DFT results

La₄Pd₃PtBi₄ [P-43m] | PET-OMat-S (machine-learned potential) | cell volume 338.0 Å³ | number of formula units Z 1
Zr₄C₃O [Cmmm] | BEEF-vdW | volume of the conventional unit cell 206.6 Å³ | number of formula units Z 2